Simulation summary

Within G0W0@r2SCAN, BaIn₂P₂ [P6₃/mmc] is found to have a G0W0 Fermi surface complexity factor for holes of 1.5, a hole mass m_h at the G_0W_0 level (min. over directions) of 0.08 m₀, a maximum directional hole effective mass (G₀W₀) of 0.43 m₀, an assured hole Fermi-surface complexity factor N_v*K* at the G₀W₀ level of 1.5 and an assured valence-band density of states effective mass in the G0W0 approximation of 0.23 m₀.
SrMgSi [Pnma] was studied in G0W0@r2SCAN, where its G0W0 Fermi surface complexity factor for holes equals 1.6, its hole mass m_h at the G_0W_0 level (min. over directions) equals 0.31 m₀, its maximum directional hole effective mass (G₀W₀) equals 0.56 m₀, its assured hole Fermi-surface complexity factor N_v*K* at the G₀W₀ level equals 1.6 and its assured valence-band density of states effective mass in the G0W0 approximation equals 0.60 m₀.